| Compound | Symmetry | Theory | Magnetic transition temperature from mean-field theory (MFT) [K] | Θ_CW [K] |
|---|---|---|---|---|
| SnMoP2O8 | C2/m, monoclinic | r2SCAN+U | 27 | -33 |